Calculated properties

compound & symmetry & method & E$_{onset}$ (direct absorption, α = 1/μm) [eV] & calculated excess of the optical onset over the energy gap [eV] & E$_{onset}$ (direct absorption, α = 10/μm) [eV] & α$_{direct}$ at λ = 589 nm [per μm] & η$_{max}$ of an ideal 0.5 μm thick solar cell (direct transitions only) [%] \\
\hline
Cs2AgMg2F7 & I4/mmm & r²SCAN shifted to the HSE06 gap & 6.30 & 0.80 & 7.62 & 0.00 & 0.0 \\
Rb2Na4P6O18·6H2O & P-1 & r²SCAN shifted to the HSE06 gap & 7.67 & 0.61 & 8.86 & 0.00 & 0.0 \\
BaCaS2 & P63/mmc & r²SCAN+rVV10 shifted to the HSE06 gap & 3.65 & 0.67 & 3.81 & 0.00 & 0.6 \\
Rb$_{3}$Bi(AsO$_{4}$)$_{2}$ & #164 & r²SCAN shifted to the HSE06 gap & 5.12 & 1.08 & 5.26 & 0.00 & 0.0 \\